Crystal	Space group	Functional	Remark	Result
V$_3$TiO$_9$	Cc, #9	r²SCAN+U and HSE06	signs depend on the cell's orientation	d$_{11}$ -3.9 pC/N; d$_{12}$ -1.1 pC/N; d$_{13}$ 1.7 pC/N; d$_{15}$ -3.6 pC/N; d$_{24}$ 0.9 pC/N; d$_{26}$ 2.8 pC/N
Zr$_3$O$_3$N$_2$	Cm, #8	r²SCAN	signs depend on the cell's orientation	d$_{31}$ 0.1 pC/N; d$_{32}$ -0.3 pC/N; d$_{33}$ -1.2 pC/N; d$_{35}$ -2.3 pC/N